Simulation summary

formula	space group	system	theory	result
orthorhombic ZnBiP14	#62	-	r²SCAN	Zn-3d N(EF) per eV per Zn atom 0.004; Bi-6s N(EF) per eV per Bi atom 0.006; Bi-6p N(EF) per eV per Bi atom 0.86; P-3p N(EF) per eV per P atom 0.13
tetragonal Mg3Ni2Pd	#123	-	r²SCAN	L* value 79; CIELAB a* 5; colour coordinate b* 4; CIELAB chroma C* 6
tetragonal RbNaS	#129	at 300 K	r2SCAN+rVV10	lattice contribution to the thermal conductivity 2.0 W/(m K); phonon thermal conductivity of the isotopically pure crystal 2.0 W/(m K); κ_lat (grain size 100 nm) 1.5 W/(m K); lattice thermal diffusivity 1.4 mm²/s; volumetric heat capacity at constant volume 1.45 MJ/(m³ K); heat-capacity-weighted relative anharmonic linewidth (% of phonon frequency) 3.4
CaAgAsO4	Cmcm	electrons	r2SCAN + SOC	Seebeck coefficient S at T = 300 K and doping concentration 1e+18 cm⁻³ -373 uV/K; Seebeck coefficient S at T = 300 K and doping concentration 1e+19 cm⁻³ -185 uV/K; Seebeck coefficient S at T = 300 K and doping concentration 1e+20 cm⁻³ -55 uV/K